Calculated properties

1. hexagonal antiperovskite Ba3BiN: r²SCAN+rVV10 max. phonon frequency 447 cm^-1, centroid of the phonon DOS 120 cm^-1, Debye characteristic temperature from the first moment of the phonon spectrum 230 K, maximum phonon gap 43 cm^-1, vibrational energy at 0 K 22.3 meV per atom, cV(298 K) 0.188 J g⁻¹ K⁻¹
2. cubic hafnium tungstate: DFT (r2SCAN) F_vib(50 K) 70 meV per atom, F_vib(100 K) 67 meV per atom, F_vib(200 K) 54 meV per atom, F_vib(298 K) 33 meV per atom, F_vib(600 K) -65 meV per atom, F_vib(1000 K) -250 meV per atom
3. Sr3HfV2O9 (C2, monoclinic): r²SCAN+U and HSE06 elastic stiffness C44 103 GPa, elastic stiffness C55 105 GPa, elastic stiffness C66 100 GPa, elastic stiffness C15 -2.6 GPa, elastic stiffness C25 11.9 GPa, elastic stiffness C35 4.8 GPa
4. MnZr4S8 (F-43m, cubic): DFT (r2SCAN) Mn-3d N(EF) per eV per Mn atom 0.16, Zr-4d N(EF) per eV per Zr atom 1.29, S-3p N(EF) per eV per S atom 0.12
5. AlHfO glass (atomic ratio Al:Hf:O = 25:12.5:62.5), Mg on the Al site: hybrid DFT (HSE06) (remark: this method failed its lab check; a learned potential made the glass) standard deviation of the (0/-1) charge transition level above the VBM across sites 0.15 eV
6. Cs3CePu2Se6 (C2/m, monoclinic): r²SCAN+rVV10 me* along b 11 m_e, electron effective mass along a 15 m_e
7. BaMo2O3(PO4)(P2O7) (Cc, monoclinic): r²SCAN+U elastic stiffness C46 -11.4 GPa
8. AcTeCl (P4/nmm, tetragonal): r²SCAN+rVV10 energy above the hull (EAH) 0.0 meV per atom, cohesive energy Ec 5.00 eV/atom, calculated density 7.00 g/cm³, ΔHf (incl. SOC) -2.437 eV/atom
9. aluminum orthotantalate (C2/m, monoclinic): G0W0+BSE binding energy of the first direct exciton 1.197 eV, first bright exciton energy EX 5.705 eV, refractive index at λ = 589 nm from the Bethe–Salpeter equation 1.955
10. CoAg2AuIn2 (P-4m2): hybrid DFT (HSE06) calculated VBM–CBM gap 0.0 eV
11. (210)-oriented Mg2Cu3Be surface (P4_332, cubic): DFT (r2SCAN) WF 4.0 eV
12. NiIrP (F-43m, cubic): hybrid DFT (HSE06) calculated VBM–CBM gap 0.0 eV